DFT results

Calculations on MoPt3 [P4/mmm, #123] with PET-OMAD-S (machine-learned potential) yield a unit cell volume of 59.81 Å³ and a number of formula units Z of 1.

With PET-OMat-S (machine-learned potential), we obtain for MoCo4Cu [I422] a unit cell volume (Z = 2) of 150.5 Å³.

Calculations on AlGaIn8Sb10 [Cm, #8] with DFT-r2SCAN yield a unit cell volume of 1357 Å³ and a number of atoms in the cell of 40.

Calculations on ZrGeC2 [P3m1] with DFT (LDA) yield a unit cell volume (4 atoms) of 56.03 Å³.

Calculations on GeLa2Ni3 [P-6m2, #187] with SevenNet-l3i5 (machine-learned potential) yield a unit cell volume of 120.6 Å³, a number of atoms in the cell of 6 and a volume per atom of 20.09 Å³.

Calculations on CuIn6Sb2 [P-62m, #189] with SG4 yield a unit cell volume (9 atoms) of 219.5 Å³ and a volume per atom of 24.39 Å³.

Calculations on MnRe3Th2 [P6_3/mmc, #194] with DFT-r2SCAN yield a unit cell volume of 236.3 Å³ and a number of formula units Z of 2.

With DFT-r2SCAN, we obtain for MnSiZr [Pnma, #62] a unit cell volume (Z = 4) of 194.9 Å³ and a volume per atom of 16.24 Å³.

With DFT-r2SCAN, we obtain for Al5P4As [Imm2] a unit cell volume (20 atoms) of 420.5 Å³ and a volume per atom of 21.03 Å³.

With GFN1-xTB (tight binding), we obtain for Al2BGaP4 [R3m, #160] a unit cell volume (hexagonal axes) of 465.2 Å³ and a number of atoms in the cell of 24.

Calculations on Cl6MnNa2Sn [R3, #146] with DFT (LDA) yield a unit cell volume (hexagonal axes) of 709.1 Å³, a number of formula units Z of 3 and a volume per atom of 23.64 Å³.

Calculations on Ge3SSeTe [Imm2, #44] with SG4 (remark: doubtful: it relaxed to a cell whose proportions differ from the given one's by over 8%) yield a unit cell volume (12 atoms) of 263.7 Å³.

Calculations on Cs2Au3In [Pmma] with DFT-PBE yield a unit cell volume of 387.1 Å³ and a number of formula units Z of 2.

With HSEsol, we obtain for CrPTi [P-62m, #189] a unit cell volume of 109.1 Å³ and a number of formula units Z of 3.

Calculations on Co4FePt [Pmm2, #25] with SevenNet-0 (machine-learned potential) yield a unit cell volume of 71.04 Å³ and a number of formula units Z of 1.

With PBE+D3(BJ), we obtain for CuSbSe2 [Pmn2_1, #31] a unit cell volume of 168.9 Å³ and a number of formula units Z of 2.

Calculations on CoNa2O3 [C2/m, #12] with DFT-r2SCAN yield a unit cell volume (24 atoms) of 240.0 Å³ and a volume per atom of 10.00 Å³.

Calculations on GaSi3Y3 [Imm2, #44] with PET-MAD-S 1.6 (machine-learned potential) yield a unit cell volume of 294.8 Å³ and a number of atoms in the cell of 14.

Calculations on Ca2PaP3 [C2/m] with DFT-r2SCAN yield a unit cell volume of 581.3 Å³ and a number of formula units Z of 4.

With optB86b-vdW, we obtain for AlInS5Zn2 [P3m1, #156] a unit cell volume of 183.3 Å³, a number of atoms in the cell of 9 and a volume per atom of 20.37 Å³.

Calculations on Cd2S3TeZn2 [R3m, #160] with DFT-HSE06 yield a unit cell volume (hexagonal axes) of 594.2 Å³ and a number of formula units Z of 3.

Calculations on SSeTe2Zn4 [P1, #1] with Stillinger-Weber (force field) yield a unit cell volume of 598.3 Å³, a number of atoms in the cell of 24 and a volume per atom of 24.93 Å³.

Calculations on Y2Ga3Al3N8 [Pm] with PET-OMat-S (machine-learned potential) yield a unit cell volume of 205.7 Å³ and a number of formula units Z of 1.

Calculations on 2H-S2W with DFT (LDA) yield a unit cell volume (Z = 2) of 102.8 Å³.